Task: estimate the r2SCAN+rVV10, harmonic result for PdPtI4 (R-3).
Answer: ratio of the frequencies just above and just below the lowest phonon gap in r2SCAN (1 for a gapless spectrum) 1.07, zero-point energy (ZPE) calculated with r2SCAN 19.5 meV per atom and r2SCAN vibrational entropy at 298 K 278.4 J/(mol K)